[HSE06] indium phosphide, complex formed by a Cd atom occupying an In lattice site and an In vacancy (remark: Cd_In–v_In can rearrange into a lower defect): total magnetization for charge state q = -3 = 1 Bohr magnetons
[HSE06] 4H-SiC (space group P63mc), C on Si's site next to Ge on Si's site: total magnetization for charge state q = 0 = 0 Bohr magnetons